{"formula": "K3AuSe2", "sg": "R-3c", "xc": "PET-OMAD-S (machine-learned potential)", "unit cell volume (hexagonal axes) [Å³]": 1226, "number of atoms in the cell": 36, "volume per atom [Å³]": 34.04}
{"formula": "CsTlSe", "sg": "P4/nmm, #129", "xc": "PBEsol", "cell volume (6 atoms) [Å³]": 221.8}
{"formula": "Ti2ZrCN2", "sg": "P3m1, #156", "xc": "PBEsol", "volume of the conventional unit cell [Å³]": 62.32, "number of formula units Z": 1}
{"formula": "C22H42Si2", "sg": "P-1", "xc": "r²SCAN+rVV10", "unit cell volume (Z = 1) [Å³]": 551.1}